DFT results

At the rVV10 level, C6H8N8O8 in C2/m (at 4.5 GPa) shows a hole mass (harmonic mean over directions) of 1.031 m_e. According to MN12-L, Ga2S3 in Cm (remark: doubtful) has a hole mass (harmonic mean over directions) of 1.174 m_e. At the r²SCAN+D3(BJ) level, C6H14Cl2N2O2Zn in P-1 (at 3 GPa) (remark: doubtful) shows a hole mass (harmonic mean over directions) of 4.640 m_e. At the MVS level, HfO6Si2 in Cm shows a hole mass (harmonic mean over directions) of 1.851 m_e. According to GGA-PBEsol, Zn2GeSiN4 in I-4 (remark: doubtful) has a hole mass (harmonic mean over directions) of 0.679 m_e. At the GGA-PBEsol level, brookite titanium dioxide in Pbca (shear strain of +1.8% between the [001] and [100] directions) shows a hole mass (harmonic mean over directions) of 1.462 m_e, an energy relative to the unstrained cell of 1.119 meV/atom and a shear stress of 1.877 GPa. Experiment gives unstrained TiO2 (anatase, I41/amd) a hole mass of 0.8 m_e. According to r²SCAN+rVV10, K2Pb2Se4Sr in C2/m (remark: doubtful) has a hole mass (harmonic mean over directions) of 0.959 m_e. At the LAK level, LaSeF in R-3m shows a hole mass (harmonic mean over directions) of 0.785 m_e. At the SCAN+rVV10 level, CdPb2Se4Sn in R3m shows a hole mass (harmonic mean over directions) of 0.246 m_e. According to GGA-PBEsol, Al5As3PSb in R3m has a hole mass (harmonic mean over directions) of 0.275 m_e, a shear modulus (Hill average) of 37.69 GPa, a Young's modulus (Hill average) of 95.77 GPa, an elastic constant C11 of 126.6 GPa and an elastic constant C12 of 43.85 GPa. At the N12 level, Pb3SeTe5Zn3 in Cm shows a hole mass (harmonic mean over directions) of 0.351 m_e. According to r²SCAN, cubic strontium stannate in Pm-3m (-1.5% (111) biaxial strain) (remark: doubtful) has a hole mass (harmonic mean over directions) of 1.035 m_e. According to TASK, AgHg2BS4 in I-4 (remark: doubtful) has a hole mass (harmonic mean over directions) of 0.330 m_e. At the HLE16 level, Ag4O12P2TaV in Cm shows a hole mass (harmonic mean over directions) of 2.862 m_e. At the HLE16 level, Ba2IKO6 in R-3 (remark: doubtful: the cell's symmetry or starting geometry may have kept it from a lower structure) shows a hole mass (harmonic mean over directions) of 3.476 m_e. According to GGA-PBEsol, layered perovskite strontium pyroniobate in Cmc2_1 (ε = -3% along [100], all other strain components zero) has a hole mass (harmonic mean over directions) of 1.917 m_e, an energy relative to the unstrained cell of 12.75 meV/atom and a uniaxial stress, positive in tension of -9.511 GPa.